Simulation summary

DFT-PBEsol predicts that TaIr8 (I4/mmm) has a volume of the unit cell of 258.0 Å³ and a number of atoms in the cell of 18.
DFT-PBEsol gives gray antimony (Sb) a volume of the unit cell (hexagonal axes, 6 atoms) of 179.2 Å³.
MACE-MPA-0 (machine-learned potential) gives TiCrAl4Ga2 (P4/mmm) a volume of the unit cell of 120.0 Å³ and a number of formula units Z of 1.
DFT-r2SCAN gives InSnF5 (P2/c) a volume of the unit cell of 216.3 Å³, a number of atoms in the cell of 14 and a volume per atom of 15.45 Å³.
DFT-r2SCAN gives chalcopyrite AgInTe2 a volume of the unit cell (16 atoms) of 544.8 Å³.
PET-OMAD-S (machine-learned potential) gives h-TiAl2 a volume of the unit cell (12 atoms) of 186.6 Å³ and a volume per atom of 15.55 Å³.
r2SCAN+D3(BJ) predicts that WSTe (R3m) has a volume of the unit cell (hexagonal axes, 18 atoms) of 388.2 Å³ and a volume per atom of 21.57 Å³.
rVV10 gives C18H12Cl4 (P-1) (remark: doubtful: the cell isn't fully relaxed) a volume of the unit cell (Z = 1) of 394.5 Å³.
DFT-PBE gives HfTiO4 (I41/amd) a volume of the unit cell of 292.8 Å³, a number of atoms in the cell of 24 and a volume per atom of 12.20 Å³.
HISS+SOC predicts that Y2ZnNi3 (R-3m) has a volume of the unit cell (hexagonal axes) of 289.9 Å³, a number of atoms in the cell of 18 and a volume per atom of 16.11 Å³.
DFT-r2SCAN gives CsCl-type ScAu a volume of the unit cell of 38.72 Å³ and a number of atoms in the cell of 2.
DFT-r2SCAN gives Y2Be2O5 (C2/c) a volume of the unit cell (Z = 4) of 367.6 Å³.